DFT results

Cd1 Cs1 Pr1 Te3 (space group Cmcm) / r2SCAN+rVV10 (remark: 4f moments left out) / magnetic moment: 0.00 μB per formula unit
C2 Hf1 W1 (space group R3̄m) / r²SCAN / net moment per formula unit: 0.00 μB
Ag1 Ca1 Te3 Y1 (space group R3m) / r²SCAN / total magnetic moment per formula unit: 0.00 μB
Co1 I4 K2 (space group P2₁/m) / r²SCAN / net moment per formula unit: 0.00 μB
As3 Sb4 Sn1 (space group R3m) / r²SCAN / total magnetic moment per formula unit: 0.00 μB
LiMn5Br12 (space group C2/m) / r2SCAN+U+rVV10 / net moment per formula unit: 24.00 μB
Ca2 Fe6 O11 (space group R32) / r2SCAN+U (remark: the magnetic order is undecided) / magnetic moment per formula unit: 13.33 μB
Fe2 Mn1 Pd1 (space group P6̄m2) / GGA-PBE (remark: doubtful; another spin order may be lower) / total spin moment per formula unit: 2.63 μB